iron phosphate (space group P-1, triclinic) was studied in r2SCAN+U, where its electrons per atom (filled shells, Fe 3d) equals 5.6, its band centre from the valence band top (filled shells, Fe 3d) equals -5.45 eV, its electrons per atom (filled shells, P 3p) equals 1.0, its band centre from the valence band top (filled shells, P 3p) equals -5.02 eV, its electrons per atom (filled shells, O 2p) equals 5.1 and its band centre from the valence band top (filled shells, O 2p) equals -2.80 eV.